DFT-LDA predicts that AuNi6Pt (P4/mmm) has a net spin moment of 0.48 μB per atom.
LAK predicts that SbScSe3 (P21/m) (+1.6% biaxial strain in the (001) plane) has a harmonic mean of the directional hole effective masses of 0.598 mₑ.